DFT-r2SCAN predicts that ReRbF<sub>6</sub> [R-3m, no. 166] has a volume of the conventional unit cell (hexagonal axes) of 397.2 Å³ and a number of formula units Z of 3.
DFT-PBEsol gives Ga<sub>2</sub>AlIn<sub>3</sub>Sb<sub>6</sub> [P31m, no. 157] a unit cell volume of 379.5 Å³ and a number of formula units Z of 1.
PET-OMAD-S (machine-learned potential) gives PtPdSi2 [Pmn21] a cell volume V (8 atoms) of 117.6 Å³.
DFT-r2SCAN gives Si<sub>2</sub>P<sub>3</sub>H [Cmc2<sub>1</sub>, no. 36] a cell volume of 433.2 Å³ and a number of formula units Z of 4.
DFT-r2SCAN predicts that Cd<sub>2</sub>Mg<sub>2</sub>Te<sub>3</sub>S [Cm, no. 8] has a unit cell volume of 502.8 Å³ and a number of formula units Z of 2.
DFT-PBE predicts that NbHf<sub>3</sub>C<sub>4</sub> [R-3m, no. 166] has a unit cell volume (hexagonal axes) of 293.3 Å³ and a number of formula units Z of 3.
SevenNet-l3i5 (machine-learned potential) gives La2TaNbO8 [C2] a volume of the unit cell of 340.2 Å³ and a number of formula units Z of 2.
DFT-r2SCAN gives Ge<sub>2</sub>ZrTiO<sub>8</sub> [Cmm2, no. 35] a cell volume V of 251.9 Å³, a number of atoms in the cell of 24 and a volume per atom of 10.49 Å³.
PET-OMat-S (machine-learned potential) predicts that AlIn<sub>5</sub>P<sub>6</sub> [Pmm2, no. 25] has a conventional cell volume of 304.5 Å³ and a number of atoms in the cell of 12.
rev-vdW-DF2 gives W<sub>2</sub>SeTe<sub>3</sub> [P3m1, no. 156] a volume of the conventional unit cell of 145.9 Å³ and a number of formula units Z of 1.
MACE-MPA-0 (machine-learned potential) predicts that PtIrGe<sub>4</sub> [P4/mmm, no. 123] has a unit cell volume of 108.6 Å³ and a number of formula units Z of 1.
HSE06+D3(BJ) predicts that TaO<sub>2</sub> [P-3m1, no. 164] has a volume of the conventional unit cell (3 atoms) of 36.17 Å³.